First-principles data

| Crystal | Symmetry | Functional | Volume [Å³ per atom] |
|---|---|---|---|
| La5AsS5 | C2/m | r2SCAN+rVV10 | 28.4 |
| antiperovskite Fe3GaC | - | OFR2 | 10.6 |
| Y2Pt2Te5 | P-1, triclinic | r2SCAN+rVV10 | 29.8 |
| WMo2Fe | Cmm2, orthorhombic | r²SCAN | 14.8 |